At the MACE-MPA-0 (machine-learned potential) level, CsMoTeO6 in P312 shows a lowest Γ-point phonon frequency excluding acoustic modes (imaginary reported as negative) of 45.04 cm⁻¹. According to r²SCAN, monoclinic lanthanum orthotantalate in P21/c has an energy above the convex hull of 0.0 meV per atom, a crystal binding energy relative to isolated atoms of 7.40 eV/atom, a crystal density of 7.78 g/cc and a heat of formation with spin-orbit effects included of -3.519 eV/atom. At the r²SCAN+rVV10 level, a trigonal PtSe2(0001)/trigonal PtS2(0001) stack shows a shortest nearest-neighbour distance across the interface of 3.45 Å and a potential step due to the interface dipole of -0.28 eV. According to r²SCAN, the La-Fe-Zn-Al compound LaFeZnAl2 in P4/mmm has a Néel temperature of 613 K, a T_MFA of 793 K, a total magnon bandwidth W_mag of 342 meV and a maximum magnon velocity v_max of 120 km s⁻¹. According to HSE, Sc4GaC2Sb(11-20) surface in P-6m2 (5.0 Å thick film) has an E_vac − E_F of 3.4 eV. According to r²SCAN, the Y-Pd-Pt-In compound Y3PdPt2In3 in P-62m has a dimensionless electron–phonon coupling (EPC) strength λ of 0.66, a relative contribution of the three lowest phonon branches to λ of 22 %, a critical temperature for superconductivity of 2.8 K, a T_c^aniso of 3.5 K, a critical temperature T_c estimated with McMillan's equation of 3.1 K and a T_c^AD of 3.2 K. At the r²SCAN level, covellite copper(II) sulphide in P63/mmc shows a total magnetic moment per atom of 0.0 μB/atom. At the r²SCAN+rVV10 level, dilanthanum triselenide in R-3c shows an effective mass of holes in the a–b plane of 3.3 m_e and an effective hole mass along the crystallographic c axis of 2.0 m_e. At the mBEEF level, Sr3La3AlGa2Si3 in C2 (remark: doubtful: it includes the strain energy of another functional's geometry) shows a ΔE_f of -0.5 eV/atom. According to r²SCAN, BaMgF4 in Cmc21 has a crystal density of 4.54 g/cc, an energy relative to competing phases of 4 meV per atom and a crystal binding energy relative to isolated atoms of 5.23 eV/atom. When it is measured, the density is 4.5 g/cm³. At the r²SCAN level, the Ta-Cr compound Ta2Cr in Cmcm shows a Fermi-level density of states g(E_F) in the presence of SOC of 0.89 per eV per atom and a SOC-corrected cohesive energy of 6.09 eV/atom. According to r²SCAN+rVV10, K2Pb2Te2S in C2/m has an n-type DOS effective mass of 0.77 m_e, an electron effective density of states (Nc) at 300 K of 1.7e+19 cm^-3, an energy separation between the two lowest conduction bands of 0.37 eV, an effective hole mass of 0.46 m_e, a hole DOS mass m_dh of 1.2 m_e and an effective density of states at the valence band edge at 300 K of 3.3e+19 cm^-3. According to r²SCAN+rVV10, Cs2AgYCl6 in Fm-3m has an elastic modulus c11 of 51.5 GPa, an elastic modulus c12 of 21.6 GPa and an elastic modulus c44 of 10.2 GPa. According to r²SCAN+rVV10, copper nickel telluride (Cu2NiTe3) in P21/m has a bare plasma frequency ω_pl of 3.60 eV, an rms Fermi velocity ⟨v_F²⟩^(1/2) of 4.03 ×10⁵ m/s, a ρ·λ of 16.6 ×10⁻¹⁶ Ω m², a minimum plasma frequency of 2.09 eV, a Drude plasma energy (maximum over directions) of 4.73 eV and a resistivity × MFP along the best axis of 10.7 ×10⁻¹⁶ Ω m². According to HSE06 with r²SCAN's spin-orbit shift, Mo0.75W0.25S2 on MoS2 has a calculated bandgap of MoS2 of 2.07 eV and a calculated bandgap of Mo0.75W0.25S2 of 2.06 eV. At the r²SCAN+rVV10 level, PdSnS in Pca21 shows an atomic volume of 19 Å3/atom. At the r²SCAN level, orthorhombic lanthanum dititanate in Cmc21 shows a mean atoms-in-molecules (AIM) basin volume for La of 17.8 Å³, a mean atoms-in-molecules (AIM) basin volume for Ti of 6.9 Å³ and a mean atoms-in-molecules (AIM) basin volume for O of 12.9 Å³. According to r²SCAN, the Mg-Zn-In compound Mg2Zn2In3 in Cmmm has a rigidity modulus of 12.7 GPa, a modulus of elasticity of 34.9 GPa, a Poisson ratio of 0.38, a crystal density of 5.85 g/cc, a modulus of hydrostatic compression of 42.6 GPa and a universal anisotropy factor A_U of 2.5. At the r²SCAN+rVV10 level, Ta2Sb2S7 in Imm2 shows an elastic modulus c44 of 14.9 GPa, an elastic modulus c55 of 22.7 GPa and an elastic modulus c66 of 36.1 GPa. At the N12 level, strontium molybdenum oxide (Sr3MoO6) in P21/c (at p = 4 GPa) shows a calculated smallest direct gap of 2.539 eV. At the r²SCAN level, the Sr-In-Sn compound Sr3In4Sn4 in Immm shows a reflectance dip wavelength of 520 nm and a minimum reflectance of the dip of 57 %. According to r²SCAN, silver indium molybdate in P-3m1 (remark: has imaginary modes) has a largest imaginary phonon frequency of -49 cm⁻¹, a highest phonon frequency ω_max of 985 cm⁻¹ and a maximum longitudinal phonon frequency at the Gamma point of 984 cm⁻¹. At the PBE0 level, Cs4Mg3Br4Cl6 in Cmce shows an atomic volume of 33 Å3/atom. At the PBEsol+DMFT level, the Co-Pd-In compound CoPd4In3 in P2/m (+0.8% equibiaxial strain in (001)) shows a max. long-lived d moment (PM state) of 1.457 Bohr magnetons, a largest instantaneous d-shell magnetic moment of 1.763 Bohr magnetons and a quasiparticle mass renormalization of 4.644.